r²SCAN+rVV10 run on InGe2Te [P-3m1, trigonal] finished: total spin moment = 0.00 μB/formula unit
r²SCAN+rVV10 run on Mg3ZnO2(NO3)(OH)3 [P2_1, monoclinic] finished: total spin moment = 0.00 μB/formula unit
r2SCAN run on NaCr2O4 (sodium chromium oxide) [Pnma, orthorhombic] finished: total spin moment = 5.00 μB/formula unit
PBE run on NiGa2Se4 [I-42m] (remark: another spin order may be lower) finished: total spin moment = 1.92 μB/formula unit